First-principles data

Ba2YFeO5 [P21/c] | r2SCAN+U | unit cell volume: 601.9 Å³ | number of atoms in the cell: 36
MgPtPdSn [F-43m] | HSEsol | unit cell volume: 261.1 Å³ | number of atoms in the cell: 16
nine-layer rhombohedral BaRuO3 | PBEsol | unit-cell volume (hexagonal axes, Z = 9): 603.3 Å³ | volume per atom: 13.41 Å³
orthorhombic TiW [Cmmm] | r²SCAN | cell volume (4 atoms): 64.00 Å³ | volume per atom: 16.00 Å³
trigonal CaMg2Bi2 [P-3m1] | r²SCAN | cell volume V (Z = 1): 150.6 Å³
orthorhombic Hf3ZrMo2Ge4 [Amm2] | PET-OMat-S (machine-learned potential) | volume of the conventional unit cell: 353.7 Å³ | number of formula units Z: 2 | volume per atom: 17.68 Å³
hexagonal BiTeCl [P6_3mc] | BEEF-vdW | volume of the unit cell (Z = 2): 222.0 Å³
tetragonal CuTlSe2 [I-42d] | MACE-MPA-0 (machine-learned potential) | volume of the unit cell: 425.4 Å³ | number of formula units Z: 4
tetragonal Ni3Fe [I4/mmm] | PBEsol | volume of the unit cell: 84.75 Å³ | number of formula units Z: 2
tetragonal WPd5Ag2 [I4/mmm] | r²SCAN | cell volume (Z = 2): 247.5 Å³ | volume per atom: 15.47 Å³
RbI [I4/mcm] | rev-vdW-DF2 | cell volume V (16 atoms): 1110 Å³
monoclinic BaBSe3 [C2/m] | r2SCAN+rVV10 | unit cell volume: 573.6 Å³ | number of formula units Z: 4